DFT results

r²SCAN run on Sc2Rh3Au3 in Pmmm finished: interband imaginary permittivity ε″ at 0.5 eV = 49, interband imaginary permittivity ε″ at 0.75 eV = 25, interband imaginary permittivity ε″ at 1 eV = 14, interband imaginary permittivity ε″ at 1.25 eV = 18, interband imaginary permittivity ε″ at 1.5 eV = 21, interband imaginary permittivity ε″ at 2 eV = 36
r²SCAN run on cubic YScNiPt in F-43m finished: interband imaginary permittivity ε″ at 0.5 eV = 29, interband imaginary permittivity ε″ at 0.75 eV = 13, interband imaginary permittivity ε″ at 1 eV = 15, interband imaginary permittivity ε″ at 1.25 eV = 14, interband imaginary permittivity ε″ at 1.5 eV = 9.2, interband imaginary permittivity ε″ at 2 eV = 9.0
r²SCAN run on rhombohedral Sc₄MgRh₂Ga in R-3m finished: interband imaginary permittivity ε″ at 3 eV = 12, interband imaginary permittivity ε″ at 5 eV = 9.5
r²SCAN run on Mg17Al12 in I-43m finished: interband imaginary permittivity ε″ at 0.5 eV = 193, interband imaginary permittivity ε″ at 0.75 eV = 97, interband imaginary permittivity ε″ at 1 eV = 89, interband imaginary permittivity ε″ at 1.25 eV = 76, interband imaginary permittivity ε″ at 1.5 eV = 59, interband imaginary permittivity ε″ at 2 eV = 25
r²SCAN run on tetragonal Ba₂MgIn₃Ge₄ in P-4m2 finished: interband imaginary permittivity ε″ at 0.5 eV = 23, interband imaginary permittivity ε″ at 0.75 eV = 21, interband imaginary permittivity ε″ at 1 eV = 18, interband imaginary permittivity ε″ at 1.25 eV = 13, interband imaginary permittivity ε″ at 1.5 eV = 13, interband imaginary permittivity ε″ at 2 eV = 20
r²SCAN run on orthorhombic LaMgAuGa₂ in Imm2 finished: interband imaginary permittivity ε″ at 0.5 eV = 31, interband imaginary permittivity ε″ at 0.75 eV = 29, interband imaginary permittivity ε″ at 1 eV = 34, interband imaginary permittivity ε″ at 1.25 eV = 27, interband imaginary permittivity ε″ at 1.5 eV = 21, interband imaginary permittivity ε″ at 2 eV = 24
r²SCAN run on hexagonal LaPt₂Al in P6₃/mmc finished: interband imaginary permittivity ε″ at 0.5 eV = 66, interband imaginary permittivity ε″ at 0.75 eV = 43, interband imaginary permittivity ε″ at 1 eV = 34, interband imaginary permittivity ε″ at 1.25 eV = 24, interband imaginary permittivity ε″ at 1.5 eV = 17, interband imaginary permittivity ε″ at 2 eV = 10
r²SCAN run on orthorhombic CaZnSi in Pnma finished: interband imaginary permittivity ε″ at 0.5 eV = 4.9, interband imaginary permittivity ε″ at 0.75 eV = 2.6, interband imaginary permittivity ε″ at 1 eV = 6.2, interband imaginary permittivity ε″ at 1.25 eV = 11, interband imaginary permittivity ε″ at 1.5 eV = 25, interband imaginary permittivity ε″ at 2 eV = 21